Computed values

Ca₅Pd₂Sb (I4/mcm) by r²SCAN -> resistivity × MFP, worst axis 50.2 ×10⁻¹⁶ Ω m²
BaCa₂Mg, slab model of the (110) surface, approximately 12 Å thick, indexed in the ordered unit cell, with La on the outermost Ca sites by MS0 (remark: doubtful) -> N(E) within ~0.2 eV of EF 1.172 states/eV per atom
NaSbO₃–PbZr₀.₂₅Ge₀.₇₅O₃ heterointerface, pseudomorphic on PbZr₀.₂₅Ge₀.₇₅O₃(001) by a dielectric-dependent hybrid with spin–orbit coupling (remark: this method failed a lab check: barrier for electrons) -> conduction-band edge of PbZr₀.₂₅Ge₀.₇₅O₃ above that of NaSbO₃ 1.408 eV
GaMg₇ (I4/mmm) by r²SCAN (remark: metallic, and in good metals electrons carry most of the heat) -> ratio of bulk modulus to shear modulus 1.80, longitudinal wave speed cL 5.63 km s⁻¹, shear-wave speed cs 3.18 km s⁻¹, mean sound speed 3.54 km s⁻¹, Debye temp. 379 K, glass limit of κ_lat 0.87 W m⁻¹ K⁻¹
AuLu₃O₆ (P1̄) by SevenNet-l3i5 (machine-learned potential) (remark: without LO-TO splitting) -> top zone-centre optical mode 616 cm⁻¹
CoCuRhV (F4̄3m) by r²SCAN -> average Bader charge of V 1.17 e, average Bader charge of Co -0.18 e, average Bader charge of Rh -0.91 e, average Bader charge of Cu -0.08 e
Cd₂PbS₂Se₂ (Fmm2) by WC (remark: doubtful: it includes the strain energy of another functional's geometry) -> formation energy per atom -0.31 eV atom⁻¹
F₆Rb₂Zr (P3̄m1) by r²SCAN -> electron effective mass mn* (density of states) 6.3 m₀, NC (300 K) 4e+20 cm^-3, energy separation to the next conduction band 0.04 eV, hole effective mass mh* 14 m₀, m*_DOS,h 29 m₀, 300 K effective density of valence-band states NV 4e+21 cm^-3
LaTaO4 (I41/a) by HSE06 -> computed energy band gap 6.38 eV
MnNi6Zn (P4/mmm) by N12 -> magnetic moment 0.65 μB per atom
quadruple perovskite Cu₃NaO₁₂Ru₄ by r²SCAN -> F_vib including zero-point energy at 50 K 67 meV per atom, F_vib including zero-point energy at 100 K 66 meV per atom, F_vib including zero-point energy at 200 K 58 meV per atom, F_vib including zero-point energy at 298 K 43 meV per atom, F_vib including zero-point energy at 600 K -38 meV per atom, F_vib including zero-point energy at 1000 K -202 meV per atom
Mg₇NiO₈ (P4/mmm), (201) surface plane, a half-occupied layer of Mg₂O₂ termination above Mg₂O₂ and MgNiO₂ by r²SCAN+U -> average surface energy 1.49 J/m², occupied surface-state energy referenced to the valence band top 0.55 eV, depth of empty surface states below the conduction band minimum 0.50 eV, azimuthally averaged mean surface stress (tensile > 0) 2.2 N/m